Computed values

crystal, space group, theory, redness a* less yellowness b*
CNi₆Zn₂, "P4/mmm, #123", r2SCAN, -11.6
CN₃Th₄, "Pm3̄m, #221", r2SCAN, -8.0
Hf2NbMn3, Amm2, r2SCAN, -3.9